Compound; Symmetry; Method; Remark; Result
ReTe3; Im-3, #204; r²SCAN+rVV10; -; total spin moment 0.00 μB/formula unit
ReSeTe; P-6m2; MS2; -; total magnetic moment 0.21 μB per formula unit
CsKHfMoN4; P2_13, #198; r²SCAN; -; magnetic moment 0.00 μB/formula unit
Y2CuGe3; Fmmm, #69; r²SCAN; -; M_tot 0.00 μB per formula unit
YMnCoP2; I-4m2, #119; r²SCAN; -; magnetic moment per formula unit 0.00 μB
Co7Ga3; C2/m; HSE; -; M_tot 11.54 μB per formula unit
FeNiF6; R-3, #148; mBEEF; other calculations of this phase find no net moment; total spin moment per formula unit 6.0 μB
CuPtF6; R-3, #148; LDA+SOC; another spin order may be lower; total magnetic moment per formula unit 0.95 μB